Zr₂NiGa₃ (Cm, #8) | r2SCAN meta-GGA | ΔE_hull 20 meV atom⁻¹ | cohesive energy 4.74 eV atom⁻¹ | density of states at the Fermi energy 0.46 per eV per atom | γ_band 6.48 mJ/(mol K²) | density ρ 7.52 g cm⁻³
Au₆In (P4/mmm, #123) | r2SCAN meta-GGA | ΔE_hull 70 meV atom⁻¹ | cohesive energy 3.29 eV atom⁻¹ | density of states at the Fermi energy 0.31 per eV per atom | γ_band 5.11 mJ/(mol K²) | density ρ 15.87 g cm⁻³ | energy of formation including the spin-orbit interaction -0.008 eV atom⁻¹
BaPtIn₄ (Pmma, #51) | r2SCAN meta-GGA | ΔE_hull 53 meV atom⁻¹ | cohesive energy 3.47 eV atom⁻¹ | density of states at the Fermi energy 0.28 per eV per atom | γ_band 3.90 mJ/(mol K²) | density ρ 8.29 g cm⁻³ | energy of formation including the spin-orbit interaction -0.578 eV atom⁻¹
NiCu (P3̄m1, #164) | r2SCAN meta-GGA | ΔE_hull 44 meV atom⁻¹ | cohesive energy 4.23 eV atom⁻¹ | density of states at the Fermi energy 0.88 per eV per atom | γ_band 4.16 mJ/(mol K²) | density ρ 9.25 g cm⁻³
V₅Mo₆Mn (Immm, #71) | r2SCAN meta-GGA | ΔE_hull 74 meV atom⁻¹ | cohesive energy 5.11 eV atom⁻¹ | density of states at the Fermi energy 0.55 per eV per atom | γ_band 15.6 mJ/(mol K²) | density ρ 8.68 g cm⁻³
Ra₂PtCmO₆ (Fm3̄m, #225) | r2SCAN meta-GGA | ΔE_hull 0.0 meV atom⁻¹ | cohesive energy 5.30 eV atom⁻¹ | density of states at the Fermi energy 1.00 per eV per atom | γ_band 2.83 ×10⁻⁴ k_B/K per atom | density ρ 10.59 g cm⁻³ | total magnetic moment 6 μB per formula unit
GdAuAs₂ (Pnma, #62) | r2SCAN meta-GGA | ΔE_hull 68 meV atom⁻¹ | cohesive energy 4.12 eV atom⁻¹ | density of states at the Fermi energy 0.10 per eV per atom | γ_band 0.96 mJ/(mol K²) | density ρ 9.95 g cm⁻³ | energy of formation including the spin-orbit interaction -0.826 eV atom⁻¹
MgTaZn2 (P4/mmm) | r2SCAN meta-GGA | ΔE_hull 95 meV atom⁻¹ | cohesive energy 3.19 eV atom⁻¹ | density of states at the Fermi energy 0.27 per eV per atom | γ_band 2.56 mJ/(mol K²) | density ρ 8.65 g cm⁻³ | energy of formation including the spin-orbit interaction -0.040 eV atom⁻¹
CaRhIn₆ (P4/mmm, #123) | r2SCAN meta-GGA | ΔE_hull 55 meV atom⁻¹ | cohesive energy 3.10 eV atom⁻¹ | density of states at the Fermi energy 0.31 per eV per atom | γ_band 5.76 mJ/(mol K²) | density ρ 6.92 g cm⁻³
Cr₂Pd₈Si (Immm, #71) | r2SCAN meta-GGA | ΔE_hull 67 meV atom⁻¹ | cohesive energy 4.30 eV atom⁻¹ | density of states at the Fermi energy 0.67 per eV per atom | γ_band 17.3 mJ/(mol K²) | density ρ 9.89 g cm⁻³
SrLa₂GeN (P4/mmm, #123) | r²SCAN+rVV10 | ΔE_hull 83 meV atom⁻¹ | cohesive energy 4.85 eV atom⁻¹ | density of states at the Fermi energy 0.43 per eV per atom | γ_band 5.05 mJ/(mol K²) | density ρ 5.90 g cm⁻³
Mg₇In (I4/mmm, #139) | r2SCAN meta-GGA | ΔE_hull 10 meV atom⁻¹ | cohesive energy 1.84 eV atom⁻¹ | density of states at the Fermi energy 0.36 per eV per atom | γ_band 6.88 mJ/(mol K²) | density ρ 2.63 g cm⁻³